Computed values

| formula | symmetry | method | remark | magnetic moment [μB per formula unit] |
|---|---|---|---|---|
| PrTl3 | Pm-3m | r2SCAN | 4f moments left out | 0.00 |
| Mo2Cr3C2 | C2/m | r2SCAN | the magnetic order is undecided | 0.76 |
| monoclinic Fe3Ni8 | C2/m | r2SCAN | - | 14.42 |
| tetragonal Co2NiCu2 | I4mm | PBEsol | another spin order may be lower | 3.81 |
| hexagonal MgMn6Ge6 | P6/mmm | PBEsol | other calculations of this phase find no net moment | 11.28 |
| monoclinic LaCuS2 | P2_1/c | r2SCAN | - | 0.00 |
| tetragonal Hf3O5 | I-4m2 | r2SCAN | - | 0.00 |
| rhombohedral LiYZn17 | R3m | r2SCAN | - | 0.00 |